Task: estimate the r²SCAN result for Cr₉PdK₂S₁₆ [#2].
Answer: cell volume V 524.4 Å³ and number of atoms in the cell 28

Task: estimate the r²SCAN result for MnTlBr₄ [#148].
Answer: cell volume V (hexagonal axes) 1730 Å³ and number of formula units Z 9